Calculations on cubic Y5Mg24 intermetallic (I-43m) with PBEsol yield a volume of the unit cell of 1398 Å³, a number of atoms in the cell of 58 and a volume per atom of 24.11 Å³. With r²SCAN+U, we obtain for monoclinic rhodium molybdenum oxide Rh2Mo3O12 (C2/c) a volume of the unit cell of 1139 Å³ and a number of formula units Z of 4. Calculations on hexagonal BaGa3 intermetallic (P6_3/mmc) with PET-OMat-S (machine-learned potential) yield a volume of the unit cell (8 atoms) of 215.0 Å³. With r2SCAN, we obtain for rhombohedral CoIn2SiO6 (R3) a volume of the unit cell (hexagonal axes, Z = 3) of 316.6 Å³ and a volume per atom of 10.55 Å³. With HSE06, we obtain for tetragonal Sr2PtCd3Ga4 intermetallic (P-4m2) a volume of the unit cell of 232.0 Å³, a number of atoms in the cell of 10 and a volume per atom of 23.20 Å³. Calculations on orthorhombic strontium platinum silicide Sr3Pt3Si (Pmmn) with r2SCAN yield a volume of the unit cell (14 atoms) of 370.2 Å³ and a volume per atom of 26.44 Å³. With PBEsol+D3(BJ), we obtain for cubic Na3SbSe4 a volume of the unit cell (16 atoms) of 374.7 Å³. With HSE06, we obtain for monoclinic HfTaIr2 intermetallic (Pm) a volume of the unit cell of 68.00 Å³ and a number of formula units Z of 1. With LDA, we obtain for cubic magnesium zinc indium oxide MgZnIn4O8 (F-43m) a volume of the unit cell of 691.1 Å³ and a number of formula units Z of 4. Calculations on rhombohedral BaHg(SeO4)2 (R-3) with r2SCAN yield a volume of the unit cell (hexagonal axes) of 538.6 Å³ and a number of atoms in the cell of 36. With rev-vdW-DF2, we obtain for TlGaSSe (P63mc) a volume of the unit cell of 209.6 Å³ and a number of formula units Z of 2. Calculations on Mg4TiSnO8 (P-1) with PET-OMat-S (machine-learned potential) yield a volume of the unit cell (14 atoms) of 175.8 Å³ and a volume per atom of 12.56 Å³. With r²SCAN+rVV10, we obtain for rhombohedral magnesium aluminum sulfide MgAl2S4 (R-3m) a volume of the unit cell (hexagonal axes, 21 atoms) of 430.9 Å³ and a volume per atom of 20.52 Å³. Calculations on cubic HfAg3 intermetallic (Pm-3m) with PET-OMat-S (machine-learned potential) yield a volume of the unit cell of 76.12 Å³ and a number of formula units Z of 1. Calculations on rhombohedral SrLaAlHfO6 (R3) with r2SCAN yield a volume of the unit cell (hexagonal axes) of 366.9 Å³ and a number of atoms in the cell of 30. With r²SCAN+U+rVV10, we obtain for orthorhombic BiCrGeO5 (Fmm2) a volume of the unit cell (Z = 8) of 864.6 Å³.